Calculated properties

compound, symmetry, theory, volume-normalised absorption cross-section of a small spherical particle in water over 400–700 nm [μm²/μm³], volume-normalised absorption cross-section of a small spherical particle in water over 700–1350 nm [μm²/μm³]
MgPtTe2, Immm, r2SCAN+rVV10, 10, 0.64
LaAuBi2, I4/mmm, r2SCAN+rVV10, 13, 4.1
Cu1 Fe1 Zr2, P4/mmm, DFT-r2SCAN, 16, 6.4
HfCd2In, P4/mmm, DFT-r2SCAN, 13, 5.3
Pd3 Zn1, P6_3/mmc, DFT-r2SCAN, 19, 4.7
Ru1 Si2 Y1, Pnma, DFT-r2SCAN, 17, 5.4
Au1 Hf1 Ni4, F-43m, DFT-r2SCAN, 18, 3.5
LaYGa6, P-6m2, DFT-r2SCAN, 12, 2.8
Cu4 Mo1 Pd5, P4/mmm, DFT-r2SCAN, 15, 4.0
Bi1 Mg1 Zn1, C2/m, r2SCAN+rVV10, 11, 2.9
Ag1 S4 Sr1 Te2, I-42m, DFT-r2SCAN, 25, 9.8
Bi1 Hg1 In2, Fm-3m, r2SCAN+rVV10, 6.2, 5.1
Ir1 Si1 V1, P-6m2, DFT-r2SCAN, 10, 4.2
YAgIn, P63/mmc, DFT-r2SCAN, 24, 7.1
Co4 Rh5, I4/mmm, DFT-r2SCAN, 10, 2.4
Hf1 Pd15 Y4, P4/mmm, DFT-r2SCAN, 7.4, 4.7